Computed values

- tetragonal CaSr2BN3 (P4/mmm), La substitutional on Sr: HSE06 hybrid DFT charge-state transition level (+/0) referenced to the VBM 1.70 eV, charge-state transition level (+/0) under the CBM 0.00 eV
- Ba3As2O (Pbam): r2SCAN+rVV10 shifted to the HSE06 gap static refractive index n(0) 2.73, optical dielectric constant 7.43, index of refraction at 589 nm 2.93, birefringence in the long-wavelength limit 0.152, optical anisotropy Δn (589 nm) 0.208, direct-transition absorption onset at α = 1 × 10⁴ cm⁻¹ 1.46 eV
- hexagonal CuSc6P2 (P-62m): r2SCAN meta-GGA real permittivity ε′ at 633 nm -0.87, dielectric loss factor ε″ at 633 nm wavelength 13
- orthorhombic LuK3As2 (Ibam): r2SCAN+rVV10 As 4s-band center vs. VBM (occupied states) -9.18 eV, number of 4p electrons per arsenic atom in filled states 4.4, As 4p-band center vs. VBM (occupied states) -1.02 eV